Computed values

| Compound | Symmetry | Method | Result |
|---|---|---|---|
| O2 S1 Tb2 | P-3m1 | r²SCAN | Tb phonon band center 141 cm^-1; O phonon band center 419 cm^-1; S phonon band center 244 cm^-1 |
| Mg1 O1 | Ibam | r²SCAN | Mg phonon band center 360 cm^-1; O phonon band center 452 cm^-1 |
| MnF2 | Pbcn | r²SCAN+U | Mn phonon band center 201 cm^-1; F phonon band center 264 cm^-1 |
| C12H18BaN8O10 | C2 | r²SCAN+rVV10 | Ba phonon band center 101 cm^-1; C phonon band center 895 cm^-1; O phonon band center 461 cm^-1; N phonon band center 788 cm^-1; H phonon band center 1714 cm^-1 |
| MgSeO3·2H2O | P2_1/c | r²SCAN | Mg phonon band center 316 cm^-1; H phonon band center 1697 cm^-1; Se phonon band center 260 cm^-1; O phonon band center 425 cm^-1 |
| Be1 Li1 N1 | P2_1/c | r²SCAN | Li phonon band center 419 cm^-1; Be phonon band center 672 cm^-1; N phonon band center 551 cm^-1 |
| Br3 Cl1 Fr4 | Pm-3m | r²SCAN+rVV10 | Fr phonon band center 40 cm^-1; Br phonon band center 72 cm^-1; Cl phonon band center 88 cm^-1 |
| spinel Lu2MnSe4 | - | r²SCAN+rVV10 | Lu phonon band center 101 cm^-1; Mn phonon band center 157 cm^-1; Se phonon band center 145 cm^-1 |
| BaCaZnP2 | Cmc21 | r²SCAN+rVV10 | Ba phonon band center 88 cm^-1; Ca phonon band center 166 cm^-1; Zn phonon band center 145 cm^-1; P phonon band center 228 cm^-1 |
| As2 Cd1 | Pna2_1 | r²SCAN+rVV10 | Cd phonon band center 100 cm^-1; As phonon band center 174 cm^-1 |
| K3 O8 P2 Tb1 | P2_1/m | r²SCAN | K phonon band center 142 cm^-1; Tb phonon band center 132 cm^-1; P phonon band center 644 cm^-1; O phonon band center 481 cm^-1 |
| Tm(OH)2Cl | P21/m | r²SCAN+rVV10 | Tm phonon band center 131 cm^-1; O phonon band center 446 cm^-1; H phonon band center 1647 cm^-1; Cl phonon band center 173 cm^-1 |
| sillenite-type Bi12TiO20 | - | r²SCAN | Bi phonon band center 103 cm^-1; Ti phonon band center 362 cm^-1; O phonon band center 362 cm^-1 |
| Eu1 K1 O3 Pd1 | C2/m | r²SCAN | K phonon band center 138 cm^-1; Eu phonon band center 126 cm^-1; Pd phonon band center 196 cm^-1; O phonon band center 362 cm^-1 |
| MgZn2WO6 | R3 | r²SCAN | Mg phonon band center 315 cm^-1; Zn phonon band center 169 cm^-1; W phonon band center 185 cm^-1; O phonon band center 454 cm^-1 |
| BaF | Fddd | r²SCAN | first moment of the normalized phonon density of states 134 cm^-1; θ_D (from mean phonon frequency) 256 K; largest phonon band gap 0 cm^-1; zero-point vibrational energy 24.9 meV/atom; specific heat at constant volume at 298 K 0.306 J/(g K) |